First-principles data

Task: estimate the HSE06 hybrid DFT result for a Si dopant on an As site in Sr3As4 in Fdd2 (site 16b at 0.09 0.5 0.0).
Answer: transition level above valence band (+1/0) 0.31 eV, transition level below conduction band (+1/0) 0.83 eV, transition level above valence band (0/-1) 0.65 eV and transition level below conduction band (0/-1) 0.49 eV

Q: What does r2SCAN+rVV10 give for RbLiNpS3 in Cmcm?
A: The largest spin moment within a sphere is 2.93 μB.

Task: estimate the rev-vdW-DF2 result for monoclinic NiP2 in C2/c.
Answer: calculated band gap 0.34 eV
As measured, NiP2 (C2/c) has an optical gap of 0.73 eV (298 K).

Q: What does r2SCAN with HSE06 band edges give for the Pt3Sn–Si(110) interface (remark: this method failed its lab check)?
A: The electron barrier is 0.70 eV and the hole barrier is 0.42 eV.

Q: What does r2SCAN+SOC give for electrons in AgCuGa2O4 in P-6m2 (remark: The undoped crystal's own electrons and holes change the coefficient by 10 μV/K or more up to 10¹⁸ per cm³ at 600 K and up to 10¹⁹ at 900 K, and the second set's often at heavier doping and lower temperature too. Those values hang on the gap, and on giving electrons and holes the same relaxation time. r2SCAN usually makes a gap too narrow. HSE06 gives these bands a gap of 1.64 eV)?
A: The Seebeck coefficient at 600 K (doping 1e+18 per cm³) is -409 μV/K, the Seebeck coefficient at 600 K (doping 1e+19 per cm³) is -294 μV/K and the Seebeck coefficient at 600 K (doping 1e+20 per cm³) is -122 μV/K.

Task: estimate the r2SCAN+U and HSE06 result for Sr2MnHfO6 in C2/m.
Answer: highest polar longitudinal frequency 774 cm-1

Task: estimate the r2SCAN meta-GGA result for a substitutional Sb impurity next to a substitutional As impurity in diamond-cubic germanium in Fd-3m.
Answer: binding energy (positive if they attract) (As_Ge(+1) + Sb_Ge(+1) → As_Ge–Sb_Ge(+2)) -0.40 eV

Q: What does r2SCAN meta-GGA give for AcPt3 in P63/mmc?
A: The formation energy is -0.97 eV/atom.

Task: estimate the HSE06 hybrid DFT result for a F dopant on a S site in hexagonal gallium(II) sulfide.
Answer: transition level above valence band (+1/0) 1.29 eV, transition level below conduction band (+1/0) 1.11 eV, transition level above valence band (0/-1) 1.40 eV and transition level below conduction band (0/-1) 1.00 eV

Q: What does r2SCAN meta-GGA give for Fe6IrPt in P4/mmm?
A: The bulk modulus is 208 GPa.

Q: What does r2SCAN meta-GGA give for Pd2CuAu4 in C2/m (remark: metallic, and in good metals electrons carry most of the heat)?
A: The bulk over shear modulus is 4.62, the longitudinal sound speed is 3.65 km/s, the transverse sound speed is 1.50 km/s, the mean sound speed is 1.70 km/s, the Debye temperature is 201 K and the minimum lattice thermal conductivity is 0.58 W/(m K).

Q: What does r2SCAN+U give for FrFe2F6 in I41/amd?
A: The formation energy is -2.74 eV/atom.

Task: estimate the HSE06 hybrid DFT result for Cs2HgPb in I-42d.
Answer: calculated band gap 0.00 eV

Q: What does r2SCAN meta-GGA give for Sr2Ca6Pd in Fm-3m?
A: The log moment slope with log volume is 1.28 and the hydrostatic bulk modulus is 17.8 GPa.

Q: What does r2SCAN+rVV10 with HSE06 band edges give for a Sn dopant on a Te site in vacancy-ordered double perovskite cesium tellurium iodide (in equilibrium with the phases into which the crystal would decompose) (remark: further charges may be stable)?
A: The formation energy with Fermi level in mid gap is -0.02 eV.

Q: What does r2SCAN meta-GGA give for Zr on Hf's site in amorphous HfSiO4 (mean over sites, Fermi level at the valence band's top, against ω-Zr and hcp Hf) (remark: the same calculation in HSE06 failed its lab check; a learned potential made the glass)?
A: The formation energy (charge +1) is 0.15 eV, the formation energy (charge 0) is 0.15 eV and the formation energy (charge -1) is 4.68 eV.